Simulation summary

Compound, Space group, System, Functional, Remark, Result
CaP2N4, Cc, "neutral point defect Va_Ca, 28-atom cell", BEEF-vdW, doubtful, net spin moment of the cell 0.439 μB; largest spin moment on one atom 0.152 μB
Tl4O3, P2_1/m, -, r2SCAN+rVV10, -, highest phonon frequency 429 cm-1; highest longitudinal phonon frequency at gamma 429 cm-1
SrBi(CO3)2, C2/c, -, DFT (r2SCAN), -, quadrupole coupling size (Bi) 1466 MHz; highest NQR line (Bi) 244 MHz; field gradient Vzz (C) 3.81 ×10²¹ V/m²; field gradient's asymmetry (C) 0.21
LaCo2Ge2, I4/mmm, on the lattice of LaAu2Ge2, hybrid DFT (HSE06), -, net moment 0.7 μB per atom